Simulation summary

r2SCAN meta-GGA predicts that S4Sc8Se3 in C2/m, monoclinic has an elastic modulus c46 of 1.2 GPa.
r²SCAN+U+rVV10 gives C2H14CuF8N2O4V2 in P-1, triclinic an elastic modulus c44 of 12.2 GPa, an elastic modulus c55 of 11.5 GPa, an elastic modulus c66 of 27.5 GPa, an elastic modulus c14 of -1.5 GPa, an elastic modulus c15 of -0.6 GPa and an elastic modulus c16 of -5.0 GPa.
r2SCAN meta-GGA gives intermetallic Ti4ZnIn3 in P4/mmm, tetragonal an elastic modulus c11 of 193 GPa, an elastic modulus c12 of 52.0 GPa, an elastic modulus c13 of 67.5 GPa, an elastic modulus c33 of 168 GPa, an elastic modulus c44 of 86.4 GPa and an elastic modulus c66 of 45.1 GPa.
r²SCAN+U predicts that the magnesium nickel chromium oxide Mg14NiCrO16 in Pmmm, orthorhombic has an elastic modulus c11 of 303 GPa, an elastic modulus c12 of 108 GPa, an elastic modulus c13 of 108 GPa, an elastic modulus c22 of 323 GPa, an elastic modulus c23 of 90.0 GPa and an elastic modulus c33 of 282 GPa.
r2SCAN meta-GGA predicts that Ti4IrPd3 in P4/mmm has an elastic modulus c11 of 303 GPa, an elastic modulus c12 of 88.4 GPa, an elastic modulus c13 of 144 GPa, an elastic modulus c33 of 266 GPa, an elastic modulus c44 of 80.2 GPa and an elastic modulus c66 of 40.0 GPa.
r²SCAN+rVV10 predicts that BF6InSr in P1, triclinic has an elastic modulus c44 of 4.1 GPa, an elastic modulus c55 of 7.3 GPa, an elastic modulus c66 of 10.2 GPa, an elastic modulus c14 of 0.9 GPa, an elastic modulus c15 of -0.1 GPa and an elastic modulus c16 of -0.4 GPa.
r2SCAN meta-GGA gives intermetallic Mg8InGa2 in P-1, triclinic an elastic modulus c44 of 20.5 GPa, an elastic modulus c55 of 21.4 GPa, an elastic modulus c66 of 18.9 GPa, an elastic modulus c14 of 2.0 GPa, an elastic modulus c15 of 2.3 GPa and an elastic modulus c16 of -2.7 GPa.
r²SCAN+U predicts that Fe4MgO36P12 in P1, triclinic has an elastic modulus c56 of 0.6 GPa.
r2SCAN meta-GGA predicts that intermetallic Zn5Ga4Al2 in C2/m, monoclinic has an elastic modulus c46 of -1.3 GPa.
r²SCAN+U predicts that CrO5P in P-1, triclinic has an elastic modulus c45 of 13.8 GPa, an elastic modulus c46 of 12.9 GPa and an elastic modulus c56 of 11.7 GPa.
r2SCAN meta-GGA predicts that BaZrMoN4 in P21/m has an elastic modulus c11 of 197 GPa, an elastic modulus c12 of 32.3 GPa, an elastic modulus c13 of 46.9 GPa, an elastic modulus c22 of 114 GPa, an elastic modulus c23 of 39.4 GPa and an elastic modulus c33 of 167 GPa.
r2SCAN meta-GGA predicts that Ba2PtAu2 in C2/m has an elastic modulus c46 of 1.1 GPa.
r2SCAN meta-GGA gives Sr6PtCu in P-31c an elastic modulus c11 of 30.6 GPa, an elastic modulus c12 of 11.2 GPa, an elastic modulus c13 of 10.5 GPa, an elastic modulus c33 of 36.6 GPa, an elastic modulus c44 of 9.0 GPa and an elastic modulus c15 of 0.0 GPa.
r²SCAN+rVV10 predicts that intermetallic SrIr4Bi12 in Im-3, cubic has an elastic modulus c11 of 170 GPa, an elastic modulus c12 of 45.5 GPa and an elastic modulus c44 of 29.6 GPa.
r2SCAN meta-GGA gives TaNb2Pd in Cmmm an elastic modulus c44 of 46.0 GPa, an elastic modulus c55 of 90.4 GPa and an elastic modulus c66 of 75.7 GPa.
r²SCAN+rVV10 gives intermetallic SrCaAgBi in F-43m, cubic an elastic modulus c11 of 78.5 GPa, an elastic modulus c12 of 18.9 GPa and an elastic modulus c44 of 20.3 GPa.
r2SCAN meta-GGA gives intermetallic V2Mo13 in P-1, triclinic an elastic modulus c24 of -22.1 GPa, an elastic modulus c25 of -20.0 GPa, an elastic modulus c26 of 18.2 GPa, an elastic modulus c34 of 26.8 GPa, an elastic modulus c35 of -15.9 GPa and an elastic modulus c36 of -9.3 GPa.
r2SCAN meta-GGA predicts that NbO8P2Sn in C2/m, monoclinic has an elastic modulus c46 of -15.4 GPa.
r²SCAN+rVV10 predicts that Ag2HgSnTe2S2 in C2 has an elastic modulus c11 of 61.8 GPa, an elastic modulus c12 of 39.1 GPa, an elastic modulus c13 of 32.2 GPa, an elastic modulus c22 of 51.2 GPa, an elastic modulus c23 of 38.2 GPa and an elastic modulus c33 of 58.0 GPa.
r2SCAN meta-GGA gives CsH6KO10STe in P21/c, monoclinic an elastic modulus c46 of -3.8 GPa.
r2SCAN meta-GGA predicts that the cerium cobalt silicide Ce2Co3Si5 in Ibam, orthorhombic has an elastic modulus c11 of 271 GPa, an elastic modulus c12 of 110 GPa, an elastic modulus c13 of 99.7 GPa, an elastic modulus c22 of 235 GPa, an elastic modulus c23 of 86.2 GPa and an elastic modulus c33 of 218 GPa.
r2SCAN meta-GGA predicts that intermetallic Sc3Cu4Ga7 in C2/m, monoclinic has an elastic modulus c11 of 188 GPa, an elastic modulus c12 of 67.9 GPa, an elastic modulus c13 of 45.0 GPa, an elastic modulus c22 of 193 GPa, an elastic modulus c23 of 81.7 GPa and an elastic modulus c33 of 192 GPa.
r2SCAN meta-GGA predicts that the lead zirconium titanium oxide Pb3Zr2TiO9 in Cm, monoclinic has an elastic modulus c11 of 158 GPa, an elastic modulus c12 of 63.3 GPa, an elastic modulus c13 of 101 GPa, an elastic modulus c22 of 229 GPa, an elastic modulus c23 of 98.1 GPa and an elastic modulus c33 of 206 GPa.
r2SCAN meta-GGA predicts that intermetallic MgZrPtGa in F-43m, cubic has an elastic modulus c11 of 144 GPa, an elastic modulus c12 of 117 GPa and an elastic modulus c44 of 58.9 GPa.